PBEsol gives Dy₂SiTe [C2/m] (remark: 4f moments left out) a net magnetic moment of 0.00 μB per formula unit. r²SCAN gives NaPt₃B₂ [P6/mmm] a total spin moment per formula unit of 0.00 μB.